We ran DFT-r2SCAN on Hf10Ga3Pb2C6 [P-6m2] and found that its mean surface energy of the equilibrium morphology is 0.41 J/m², its surface area fraction of the dominant form on the equilibrium crystal shape is 85 %, its degree of flatness of the equilibrium particle shape is 10.16, its equilibrium crystal shape (ECS) elongation is 1 and its particle sphericity from the Wulff construction is 0.43.